First-principles data

Calculations on CeAg3Br7 (Cm, monoclinic) with r2SCAN+rVV10 yield a ΔE_f of -0.97 eV atom⁻¹.
With PET-OMAD-S (machine-learned potential), we obtain for GaAlNSb (P3m1, trigonal) a ΔE_f of -0.14 eV atom⁻¹.
With vdW-DF-C09, we obtain for MgTiCu4 (F-43m, cubic) (remark: doubtful: it includes the strain energy of another functional's geometry) a ΔE_f of -0.06 eV atom⁻¹.
Calculations on SrIrF6 (R-3, rhombohedral) with PBEsol yield a ΔE_f of -2.40 eV atom⁻¹.
Calculations on Mg2HgAs2 (Ibca) with r2SCAN yield a ΔE_f of -0.44 eV atom⁻¹.
Calculations on SrZn2Sb2 (P-3m1) with r2SCAN+rVV10 yield a ΔE_f of -0.59 eV atom⁻¹.
With r2SCAN, we obtain for Ca3Ni2Ge7 (Cmmm, orthorhombic) a ΔE_f of -0.45 eV atom⁻¹.
With r2SCAN, we obtain for Y2PdPt3Al4 (P-4m2) a ΔE_f of -1.15 eV atom⁻¹.
With r2SCAN, we obtain for Sr2Au3ZnSn4 (P-4m2, tetragonal) a ΔE_f of -0.55 eV atom⁻¹.
Calculations on Sr2PdCuAs2 (P-6m2, hexagonal) with r2SCAN yield a ΔE_f of -1.03 eV atom⁻¹.
Calculations on Sn7TeI12 (R-3, rhombohedral) with r2SCAN+rVV10 yield a ΔE_f of -0.48 eV atom⁻¹.
With r2SCAN, we obtain for HfCoZn (P-62m, hexagonal) a ΔE_f of -0.25 eV atom⁻¹.
Calculations on TiMoGeSi3 (C2) with PET-OMat-S (machine-learned potential) yield a ΔE_f of -0.44 eV atom⁻¹.
With TM, we obtain for CdIn2GeO6 (R-3, rhombohedral) a ΔE_f of -1.58 eV atom⁻¹.
Calculations on WRu6Ti5 (Cmmm, orthorhombic) with optB86b-vdW (remark: doubtful: it includes the strain energy of another functional's geometry) yield a ΔE_f of -0.59 eV atom⁻¹.
With r2SCAN+rVV10, we obtain for Ag5InO4 (P2/m) a ΔE_f of -0.51 eV atom⁻¹.